DFT results

Task: estimate the r2SCAN and r2SCAN+rVV10 result for BiCu2AlSe4 (I-42m).
Answer: no 3.212 and refractive index for polarisation parallel to the c-axis 2.924

Q: What does DFT (r2SCAN) give for lutetium metaphosphate (Cc, monoclinic)?
A: The RI for light linearly polarised in the direction θ = 16° (from z), φ = 0° (from x) is 1.563, the refractive index for polarisation parallel to the b-axis is 1.570 and the RI for light linearly polarised in the direction θ = 74° (from z), φ = 180° (from x) is 1.585.